RhAgCu4 (space group P4/mmm) was studied in BEEF-vdW, where its volume of the unit cell equals 82.44 Å³, its number of formula units Z equals 1 and its volume per atom equals 13.74 Å³.
Within r2SCAN+rVV10, CdI2-type NiO2 is found to have a volume of the conventional unit cell (3 atoms) of 28.83 Å³ and a volume per atom of 9.610 Å³.
Heusler Co2FeSn (space group Fm-3m) was studied in DFT-PBEsol, where its unit cell volume equals 205.8 Å³ and its number of formula units Z equals 4.
Ta6Cr5Mn (space group Immm) was studied in r2SCAN+rVV10, where its unit cell volume equals 345.9 Å³ and its number of formula units Z equals 2.